First-principles data

compound	symmetry	system	method	result
Sc2CSe	P63/mmc	-	DFT (r2SCAN)	interband ε2 at 0.5 eV 0.01; interband ε2 at 0.75 eV 0.09; interband ε2 at 1 eV 3.5; interband ε2 at 1.25 eV 5.9; interband ε2 at 1.5 eV 6.3; interband ε2 at 2 eV 11
MoO3	Pna21	W on Mo's site	r2SCAN with HSE06 band edges	N_unpaired (q = +3) 1; N_unpaired (q = +2) 0.00; N_unpaired (q = 0) 0.00
Al5PAsSb3	R3m	-	DFT-PBEsol	electron band mass 0.13 mₑ
double perovskite Sr2MgOsO6	-	-	DFT (r2SCAN)	magnetization M 0.20 Bohr magnetons per atom
TlUTe2Cl	P21/m	-	r2SCAN+rVV10	volume per atom 35.8 Å^3/atom
InGa2AlO6(100) slab	C2/c	Ga termination above O	DFT (r2SCAN)	energy of filled surface states above the top of the valence band 0.39 eV; tensile surface stress τ averaged over in-plane directions -1.8 N/m
Na2HfF6	P-62m	-	DFT (r2SCAN)	enthalpy of formation -3.64 eV per atom
stannite-type copper manganese tin selenide(110) slab	-	Cu2Se1.5 (out of Cu2Se2) termination above MnSnSe2	DFT (r2SCAN)	electron work function 5.53 eV